Simulation summary

Cl5 Mn1 Rb2 (space group Cmcm, orthorhombic) by r²SCAN+U+rVV10 => unit cell volume (Z = 4) 911.4 Å³, volume per atom 28.48 Å³
La3 Ni4 Sc1 (space group Pmm2, orthorhombic) by DFT-r2SCAN => unit cell volume (Z = 1) 169.2 Å³
Al5 Rh1 Ti2 (space group Cmmm, orthorhombic) by PET-MAD-S 1.6 (machine-learned potential) => volume of the conventional unit cell 240.1 Å³, number of atoms in the cell 16
Hf5 Mg1 Ru6 (space group Immm, orthorhombic) by DFT-r2SCAN => unit cell volume 395.5 Å³, number of atoms in the cell 24, volume per atom 16.48 Å³
MnZn (space group Pm-3m) by CHGNet 0.3.0 (machine-learned potential) => unit cell volume 27.94 Å³, number of formula units Z 1
Dy3 S6 Sc1 (space group R3, rhombohedral) by DFT-r2SCAN => conventional cell volume (hexagonal axes) 724.2 Å³, number of formula units Z 3
Au1 O2 Sc1 (space group R-3m, rhombohedral) by DFT-r2SCAN => unit-cell volume (hexagonal axes, 12 atoms) 166.8 Å³, volume per atom 13.90 Å³
Ca2NbN3 (space group C2/c) by DFT-r2SCAN => unit cell volume (24 atoms) 370.7 Å³, volume per atom 15.45 Å³
RbInSn3Ge2 (space group Pc) by DFT-r2SCAN => volume of the unit cell 445.8 Å³, number of formula units Z 2, volume per atom 31.84 Å³
Cu1 Mn2 Pt1 (space group F222, orthorhombic) by SevenNet-l3i5 (machine-learned potential) (remark: not the ground state) => conventional cell volume (Z = 4) 226.7 Å³
Cs1 In1 Te3 Y1 (space group P2_1/m, monoclinic) by r²SCAN+rVV10 => volume of the unit cell (Z = 2) 461.4 Å³
Sb2O3 (space group C2/m) by r²SCAN+rVV10 => volume of the conventional unit cell (40 atoms) 696.0 Å³
Al3NbO6 (space group R-3m) by DFT-r2SCAN => volume of the conventional unit cell (hexagonal axes, 240 atoms) 2366 Å³, volume per atom 9.860 Å³
PbHfO3 (lead hafnium oxide) (space group P2_1/m, monoclinic) by DFT-PBEsol => unit cell volume 146.8 Å³, number of atoms in the cell 10
O4 Si1 Sn1 (space group Cmmm, orthorhombic) by rigid-ion Morse (force field) => unit cell volume (12 atoms) 121.0 Å³
Ag1 Al1 Sc2 (space group Cmcm, orthorhombic) by DFT-PBEsol => unit cell volume 308.0 Å³, number of atoms in the cell 16
K2SiO3 (potassium metasilicate) (space group P2_1/c, monoclinic) by DFT-PBEsol => unit cell volume 1197 Å³, number of atoms in the cell 72, volume per atom 16.62 Å³
Cu5 Ni1 Sn2 (space group Pm, monoclinic) by DFT-PBEsol => volume of the conventional unit cell 108.3 Å³, number of formula units Z 1
Ag1 Al2 Y1 Zn1 (space group I4mm, tetragonal) by DFT (LDA) => unit-cell volume (Z = 2) 181.3 Å³
SrPdBr6 (space group R-3m) by rev-vdW-DF2 => unit cell volume (hexagonal axes) 775.4 Å³, number of atoms in the cell 24
CsRb3Ba4Fe2Nb6O24 (space group R3m) by r²SCAN+U => cell volume V (hexagonal axes) 1633 Å³, number of formula units Z 3
Pr24Mg7In (space group P4/mmm) by DFT-r2SCAN => unit cell volume (Z = 1) 1037 Å³
Cr2 Ta1 (space group Fd-3m, cubic) by LAK => cell volume V 339.3 Å³, number of atoms in the cell 24
O6 Pb2 Sn1 Ti1 (space group Amm2, orthorhombic) by SevenNet-0 (machine-learned potential) => cell volume (Z = 2) 302.7 Å³
C18H12F4 (space group P-1, triclinic) by rVV10 (remark: doubtful: the cell isn't fully relaxed) => unit cell volume (Z = 1) 336.1 Å³
Al1 Co2 V1 (space group P4/mmm, tetragonal) by DFT-r2SCAN => volume of the unit cell 187.4 Å³, number of formula units Z 4
Ba2 Co1 Ir1 (space group R3m, rhombohedral) by r²SCAN+rVV10 => volume of the conventional unit cell (hexagonal axes, 12 atoms) 395.0 Å³
Ba2 O6 Ti1 Zr1 (space group Amm2, orthorhombic) by rigid-ion Morse (force field) (remark: doubtful) => conventional cell volume (20 atoms) 277.0 Å³
Ba1 Cu2 O2 (space group I4_1/amd, tetragonal) by DFT-r2SCAN => cell volume V (20 atoms) 329.4 Å³
Au1 In1 Pd2 (space group P3m1, trigonal) by DFT-PBEsol => cell volume 67.34 Å³, number of atoms in the cell 4
Ga2 In3 N8 Sc3 (space group P2/m, monoclinic) by PET-OMat-S+D3(BJ) (machine-learned potential) => unit cell volume 182.6 Å³, number of formula units Z 1, volume per atom 11.41 Å³
In1 Mg1 Rh2 (space group Fm-3m, cubic) by DFT-PBEsol => cell volume V (16 atoms) 246.4 Å³